Calculated properties

| Compound | Space group | Functional | Result |
|---|---|---|---|
| CuGaSiSe4 | #82 | r²SCAN+rVV10 | cell volume V 319.1 Å³; number of formula units Z 2; volume per atom 22.79 Å³ |
| Ni5GaP | #123 | hybrid DFT (HSE06) | conventional cell volume (Z = 1) 78.61 Å³ |
| GaNbMoO7 | #160 | DFT (r2SCAN) | conventional cell volume (hexagonal axes, 30 atoms) 608.1 Å³ |
| NaNi2In2 | P-1 | HISS | volume of the conventional unit cell (Z = 1) 98.66 Å³ |
| LiBC4As4 | #215 | hybrid DFT (HSE06) | unit cell volume (10 atoms) 309.8 Å³ |
| GaAl2P3 | Imm2 | DFT (LDA) | unit cell volume (Z = 2) 239.0 Å³ |
| MoTiGe2Si2 | #22 | DFT (PBE) | unit-cell volume (24 atoms) 356.1 Å³; volume per atom 14.84 Å³ |
| Cd2Hg2ZnS5 | #119 | r²SCAN+rVV10 | unit cell volume 479.9 Å³; number of atoms in the cell 20; volume per atom 24.00 Å³ |
| BaAl2Ti2O8 | #147 | rigid-ion Morse (force field) | volume of the unit cell (Z = 1) 208.0 Å³ |
| Cu2GaAlO4 | #10 | DFT (PBEsol) | cell volume V 83.51 Å³; number of formula units Z 1 |
| Hg3MnSe4 | #215 | DFT (r2SCAN) | unit cell volume 227.0 Å³; number of atoms in the cell 8 |
| Hf3Nb3N4O6 | #38 | DFT (r2SCAN) | unit-cell volume 428.0 Å³; number of formula units Z 2; volume per atom 13.37 Å³ |
| Mg2S5 | #7 | DFT (r2SCAN) | volume of the unit cell (14 atoms) 273.3 Å³ |
| Rb6Fe2Ge5As7 | #8 | DFT (r2SCAN) | conventional cell volume (Z = 2) 1107 Å³; volume per atom 27.67 Å³ |
| Sc2ZnAl3 | #166 | DFT (LDA) | cell volume (hexagonal axes) 298.8 Å³; number of atoms in the cell 18 |
| NdBC | #107 | DFT (PBEsol) | volume of the conventional unit cell 92.41 Å³; number of formula units Z 2; volume per atom 15.40 Å³ |